Compound & Space group & System & Theory & Result \\
\hline
Cu$_{2}$Ge & No. 62 & - & r²SCAN & DOS at the Fermi level 0.29 per eV per atom \\
SnTe & P-3m1 & - & GGA-PBEsol & electronic density of states near the Fermi level (within about 0.4 eV) 0.248 states/eV per atom \\
orthorhombic AgF$_{2}$ & - & - & HSE & electronic contribution to the dielectric constant 3.77; optical refractive index 1.94; birefringence 0.518; below-gap reflectance 0.103; electronic polarizability 4.80 Å³ per formula unit \\
ZrRuRhZn & No. 47 & - & r²SCAN & λ$_{dip}$ (reflectance) 720 nm; reflectance R(λ$_{dip}$) 43 % \\
BaAgNaSe$_{2}$ & No. 67 & - & HSE12+SOC & electron effective mass 0.19 m_0 \\
K2B2S7 & C2/c & electrons & HSE06 + spin-orbit coupling & maximum power factor divided by relaxation time at 300 K 19 ×10¹⁰ W/(m K² s); maximum power factor divided by relaxation time at 600 K 33 ×10¹⁰ W/(m K² s); maximum power factor divided by relaxation time at 900 K 39 ×10¹⁰ W/(m K² s) \\
LiNb3O8 & P21/c & electrons & HSE06 + spin-orbit coupling & thermopower S with 1e+18 carriers/cm³ at 900 K -800 μV/K; thermopower S with 1e+19 carriers/cm³ at 900 K -601 μV/K; thermopower S with 1e+20 carriers/cm³ at 900 K -403 μV/K; thermopower S with 1e+21 carriers/cm³ at 900 K -206 μV/K \\
CaAl2C2 & P-3m1 & - & HSE06 + spin-orbit coupling & intrinsic S$_{aa}$(900 K) -537 μV/K; intrinsic Seebeck coefficient along the c axis at 900 K 357 μV/K \\
KCr$_{2}$Cl$_{6}$ & No. 162 & - & r2SCAN+U+rVV10 shifted to the HSE06 gap & calculated absorption edge offset above E$_{g}$ 0.03 eV; photon energy at which the direct absorption coefficient reaches 10 μm⁻¹ 0.62 eV; coefficient of direct absorption for 589 nm light 0.00 per μm \\
Na6ZrO5 & I4mm & - & r²SCAN & V$_{zz}$ at the Zr nucleus 11.4 ×10²¹ V/m²; asymmetry parameter of the electric field gradient at Zr 0.00; magnitude of e²qQ/h at the Zr site 48.3 MHz; highest Zr NQR frequency 14.5 MHz \\
BaSrCd$_{4}$N$_{4}$ & No. 12 & - & r2SCAN+rVV10 & formation energy per atom -0.13 eV per atom \\
Ca$_{2}$RuAl$_{3}$ & No. 194 & - & r²SCAN & ruthenium 4d occupation number per atom 7.7; occupied Ru 4d band center relative to the Fermi level -1.76 eV; aluminum 3p occupation number per atom 2.5; occupied Al 3p band center relative to the Fermi level -2.55 eV \\
K4CaBr6 & R-3c & - & r2SCAN+rVV10 shifted to the HSE06 gap & photon energy at which the direct absorption coefficient reaches 1 μm⁻¹ 5.64 eV; calculated absorption edge offset above E$_{g}$ 0.06 eV; photon energy at which the direct absorption coefficient reaches 10 μm⁻¹ 6.40 eV; coefficient of direct absorption for 589 nm light 0.00 per μm; η$_{max}$ of an ideal 0.5 μm thick solar cell (direct transitions only) 0.0 % \\
SrI$_{2}$·6H$_{2}$O (01$\bar{1}$1) surface & No. 150 & - & r2SCAN+rVV10 & surface formation energy 0.21 J m⁻² \\
Ni3Cu & I4/mmm & - & r2SCAN + spin-orbit coupling & m$_{L}$(Cu) with spins along the c direction 0.003 μB; orbital contribution to the Cu magnetic moment with spins oriented along the a axis 0.003 μB \\
Ti$_{4}$NbNi$_{5}$Sn$_{5}$ & No. 160 & - & r²SCAN & shortest Ti–Ni distance 2.53 angstrom; shortest Ni–Sn distance 2.54 angstrom; shortest Nb–Ni distance 2.56 angstrom \\